Calculated properties

* AlInZnSe$_4$ (space group I$\bar{4}$, #82), mobile electrons: r²SCAN with spin–orbit coupling Seebeck coefficient α for a doping density of 1e+18/cm³ at 900 K -440 μV/K, Seebeck coefficient α for a doping density of 1e+19/cm³ at 900 K -249 μV/K, Seebeck coefficient α for a doping density of 1e+20/cm³ at 900 K -113 μV/K
* CsNa$_2$Be$_6$B$_5$O$_{15}$ (space group C2, #5), holes in the valence band: HSE06 with spin–orbit coupling (remark: The holes are so heavy that they may hop rather than move in bands, which the calculation assumes) Seebeck coefficient α for a doping density of 1e+18/cm³ at 900 K 846 μV/K, Seebeck coefficient α for a doping density of 1e+19/cm³ at 900 K 648 μV/K, Seebeck coefficient α for a doping density of 1e+20/cm³ at 900 K 450 μV/K, Seebeck coefficient α for a doping density of 1e+21/cm³ at 900 K 252 μV/K